With SevenNet-0 (machine-learned potential), we obtain for In₂PAs (P3m1) (biaxially strained by +1.2% in the (0001) plane) a frequency of the lowest Γ-point optical mode (negative values denote imaginary frequencies) of 37.49 cm-1.
As measured, unstrained BiVO4 (phase not stated) has a refractive index of 2.45 (single crystal, at 670 nm, mean refractive index). With DFT-PBEsol, we obtain for tetragonal scheelite BiVO4 (I41/a) (+2% biaxial strain in the (001) plane, other dimensions held) a frequency of the lowest Γ-point optical mode (negative values denote imaginary frequencies) of 32.57 cm-1, a mean clamped-ion dielectric constant of 7.083, a n_avg (long-wavelength limit, mean over directions) of 2.661 and an optical birefringence (extraordinary minus ordinary) of -0.205.
Calculations on Cd₅SSeTe₃ (R3m) (in the unit cell of Hg₅SSeTe₃) with PET-MAD-S 1.6 (machine-learned potential) yield a frequency of the lowest Γ-point optical mode (negative values denote imaginary frequencies) of 19.93 cm-1.
Calculations on anatase TiO₂ (I4₁/amd) (strained +3% in shear between [001] and [100]) with DFT-r2SCAN (remark: doubtful: the differences between the cells may be largely numerical noise or rounding) yield a frequency of the lowest Γ-point optical mode (negative values denote imaginary frequencies) of 137.8 cm-1.
Calculations on the hafnium zirconium platinum selenide HfZrPtSe₆ (P3m1) (+1% biaxial strain in (0001), no Poisson relaxation) with r2SCAN+rVV10 yield a frequency of the lowest Γ-point optical mode (negative values denote imaginary frequencies) of 18.91 cm-1.
With DFT-HSE06, we obtain for Mg2CuAlSe4 (I-42m) (+3% biaxial strain in the (100) plane, other dimensions held) a frequency of the lowest Γ-point optical mode (negative values denote imaginary frequencies) of 68.61 cm-1.
With DFT-r2SCAN, we obtain for B₂NP (P3m1) (biaxially strained by +3% in the (10-10) plane) a frequency of the lowest Γ-point optical mode (negative values denote imaginary frequencies) of 294.1 cm-1.
Calculations on HfNbF6 (Fm-3m) with SevenNet-l3i5 (machine-learned potential) yield a frequency of the lowest Γ-point optical mode (negative values denote imaginary frequencies) of 35.48 cm-1.
Calculations on Mg₂AsP₇ (P1) (+2% biaxial strain in (001), no Poisson relaxation) with DFT-PBEsol yield a frequency of the lowest Γ-point optical mode (negative values denote imaginary frequencies) of 101.5 cm-1.
With MACE-MPA-0 (machine-learned potential), we obtain for Ag₂CuAsS₄ (I-4) a frequency of the lowest Γ-point optical mode (negative values denote imaginary frequencies) of 31.87 cm-1.
With PET-MAD-S 1.6 (machine-learned potential), we obtain for La₄Ru₄Si₃Ge (I4mm) (1 GPa) a frequency of the lowest Γ-point optical mode (negative values denote imaginary frequencies) of 76.16 cm-1.
With PET-OMat-S (machine-learned potential), we obtain for PbSnSSe (R3m) (biaxially strained by +1.6% in the (0001) plane) a frequency of the lowest Γ-point optical mode (negative values denote imaginary frequencies) of -43.68 cm-1.
Calculations on NaGaH4 (F-43m) with r2SCAN+D4 yield a frequency of the lowest Γ-point optical mode (negative values denote imaginary frequencies) of -421.5 cm-1, a mean clamped-ion dielectric constant of 2.997, a n_avg (long-wavelength limit, mean over directions) of 1.731 and an optical birefringence (extraordinary minus ordinary) of 0.000.
Calculations on Ti2CO (P-3m1) with DFT-PBEsol yield a frequency of the lowest Γ-point optical mode (negative values denote imaginary frequencies) of 98.10 cm-1.
With PET-MAD-S 1.6 (machine-learned potential), we obtain for RbK2NaI4 (P2/m) a frequency of the lowest Γ-point optical mode (negative values denote imaginary frequencies) of 30.98 cm-1.
With DFT-PBEsol, we obtain for Au₃Cu₅ intermetallic (Cmmm) (biaxially strained by +2.4% in the (001) plane) a frequency of the lowest Γ-point optical mode (negative values denote imaginary frequencies) of 68.87 cm-1.